Simulation summary

r²SCAN gives Hf3GaC (Cmcm, #63) (remark: without LO-TO splitting) a highest zone-center phonon of 597 cm-1. r²SCAN+U predicts that SrLaFeO4 (I4mm, #107) has an elastic constant (C11) of 249 GPa, an elastic constant (C12) of 78.8 GPa, an elastic constant (C13) of 113 GPa, an elastic constant (C33) of 256 GPa, an elastic constant (C44) of 81.5 GPa and an elastic constant (C66) of 74.6 GPa. r²SCAN predicts that Ba2S3 (I41md, #109) has a magnetic moment of 0.00 μB/atom. r²SCAN+rVV10 predicts that BaCe4S8 (C2/m) has a states at the Fermi level per eV per atom of its element (Ba 5d) of 0.016, a states at the Fermi level per eV per atom of its element (Ce 5d) of 0.011, a states at the Fermi level per eV per atom of its element (Ce 4f) of 5.08 and a states at the Fermi level per eV per atom of its element (S 3p) of 0.011. r²SCAN+U predicts that RbAgNiF6 (P312, #149) has a site moments (Ag) of 0.93 μB, a site moments (Ni) of -1.71 μB and a site moments (F) of 0.13 μB. HSE06+BSE predicts that Cs2O8IBr (I-4m2, #119) ((001)-plane biaxial strain: +0.5%) has a binding energy of the lowest direct exciton of 2.832 eV and an energy of the lowest bright exciton of 3.192 eV. r²SCAN+rVV10 predicts that a Ho(10-10) (P63/mmc)/La2TiO5(010) (Pnma) stack (remark: this method failed a lab check: work of separation) has a work of separation of 1.49 J/m². r²SCAN+rVV10 gives NbS2Br2 (P-1, #2) an electron mass (at 6° from [1−10]) of 0.71 m_e, an electron mass (at 3° from [110]) of 1.8 m_e and an electron mass (at 5° from the normal to the ab plane) of 14 m_e. r²SCAN gives Mg3Y3RhCuZn (P-62c) a density of states within about 0.4 eV of the Fermi level of 0.680 states/eV per atom and an energy relative to the P-6 order of 16.35 meV/atom. HSE06 gives the (001) surface of MgZnSi2P4 (I-4) (ending in half a plane of P over ZnSi, from the bulk band edges) a surface ionization energy of 6.35 eV. PET-OMat-S (machine-learned potential) gives La4AsS3 (R-3m, #166) a volume of 26.4 Å³/atom. r²SCAN+rVV10 with HSE06 band edges gives the K_Ba defect in B1 barium monotelluride (remark: further charges may be stable) a transition level above valence band (0/-1) of 0.20 eV and a transition level below conduction band (0/-1) of 2.10 eV. r²SCAN+rVV10 gives CaAl2Te4 (P4/nbm, #125) a bulk over shear modulus of 1.84, a longitudinal sound speed of 3.44 km/s, a transverse sound speed of 1.93 km/s, a mean sound speed of 2.15 km/s, a Debye temperature of 203 K and a minimum lattice thermal conductivity of 0.41 W/(m K). r²SCAN predicts that LiAg3Ir2O6 (C2/m, #12) has a formation energy of -0.79 eV/atom. r²SCAN+rVV10 predicts that KPaPuS4 (Imma, #74) has a sizes of spin moments (with spin-orbit coupling, Pa) of 0.85 μB, a sizes of spin moments (with spin-orbit coupling, Pu) of 4.58 μB and a net spin moment (with spin-orbit coupling) of 5.78 μB per formula unit. r²SCAN gives Cu2AuGa2 (C2/m, #12) a unscreened plasma energy of free electrons of 6.83 eV, a least unscreened plasma energy over polarisations of 6.02 eV, a lowest plasmon of 13.07 eV, a plasmonic quality −ε1/ε2 at 633 nm of 0.80, a sunlight absorbed by an opaque piece of 25 % and a daylight through a 10 nm film of 22 %. r²SCAN predicts that Mg6RhGa2 (P-62m, #189) has a resistivity times mean free path along worst axis of 19.7 ×10⁻¹⁶ Ω m². r²SCAN+U predicts that SrFePuO5 (C2/c, #15) has an electron mass (along c) of 33 m_e. HSE06 with spin–orbit coupling gives holes in CaAu2F12 (C2) (remark: The holes are so heavy that they may hop rather than move in bands, which the calculation assumes) a Seebeck coefficient at 600 K (doping 1e+18 per cm³) of 861 μV/K, a Seebeck coefficient at 600 K (doping 1e+19 per cm³) of 663 μV/K, a Seebeck coefficient at 600 K (doping 1e+20 per cm³) of 464 μV/K and a Seebeck coefficient at 600 K (doping 1e+21 per cm³) of 263 μV/K. r²SCAN predicts that hafnium diphosphate (Pnnm, #58) has an electron mass (along b) of 0.73 m_e, an electron mass (along c) of 0.80 m_e and an electron mass (along a) of 1.1 m_e. r²SCAN predicts that AgZn2AlO4 (I-42m, #121) has a quadrupole coupling size (O) of 2.04 MHz and a highest NQR line (O) of 0.555 MHz. r²SCAN gives wolframite-type gallium orthotantalate (P2/c, #13) a strongest infrared line of 591 cm-1, a strongest infrared line's intensity of 1276 km/mol, a total infrared intensity of 6797 km/mol and a highest polar longitudinal frequency of 820 cm-1. r²SCAN+rVV10 predicts that the (130) surface of Sr2MgBiSb (Cmc21) (ending in Sr over Mg) has a surface energy of 0.67 J/m2. PBEsol+DMFT predicts that HfFe2Al (Fm-3m, #225) (uniaxial strain ∥ [110]: +2%, transverse dimensions constant) has a largest lasting moment of a d shell in the paramagnet of 0.492 μB, a largest instantaneous moment of a d shell of 1.735 μB and a mass enhancement of the quasiparticles of 1.595.